First-principles data

When Pd5SnGe in #123 is calculated with DFT (PBEsol), the cell volume (7 atoms) is 110.5 Å³. We ran DFT (r2SCAN) on Ti2Nb2CN in #156 and found that its cell volume V (Z = 1) is 80.02 Å³ and its volume per atom is 13.34 Å³. When Sr2AgO2Br in #166 is calculated with hybrid DFT (HSE06), the conventional cell volume (hexagonal axes) is 419.2 Å³ and the number of atoms in the cell is 18. When CuMg5O6 in #123 is calculated with r2SCAN+U, the unit cell volume (Z = 1) is 112.0 Å³.